Computed values

La2YScO6 [R3] | WC (remark: doubtful) | conduction-band effective mass 0.71 m_e
CsNa2Cl3 [P-3m1] | GGA-PBEsol | conduction-band effective mass 0.41 m_e
SrMgNiH4 [P2_13], mobile holes (h⁺) | HSE06 + spin-orbit coupling | (PF/τ)_max (300 K) 27 ×10¹⁰ W/(m K² s) | (PF/τ)_max (600 K) 36 ×10¹⁰ W/(m K² s) | (PF/τ)_max (900 K) 38 ×10¹⁰ W/(m K² s)
Ga4NAsPSb [C2] | r²SCAN | hole effective mass (harmonic mean over directions) 0.224 m_e | E_mix (ref. Ga4NAs2Sb and Ga4NP2Sb, both I-42m) 0.372 meV atom⁻¹